Experiment gives SiP2O7 (AIII, monoclinic, P21/c) a density of 3.046 g/cm³ (single crystal, X-ray density, X-ray diffraction). monoclinic SiP₂O₇ was studied in DFT (r2SCAN), where its energy above hull equals 0.0 meV/atom, its cohesive energy equals 5.64 eV/atom and its density equals 3.08 g/cm³.
Ca2GaSbSe5 (Cmc21) was studied in r²SCAN+rVV10, where its energy above hull equals 43 meV/atom, its cohesive energy equals 3.91 eV/atom, its density equals 4.94 g/cm³ and its formation energy with spin-orbit coupling equals -1.268 eV/atom.
Within r²SCAN+rVV10, C8H5CuN7O2 (P-1) is found to have an energy above hull of 350 meV/atom, a cohesive energy of 5.06 eV/atom and a density of 1.97 g/cm³.
CaZnMn(AsO4)2(OH)·H2O (P1) was studied in r²SCAN+U, where its energy above hull equals 0.0 meV/atom and its density equals 4.20 g/cm³.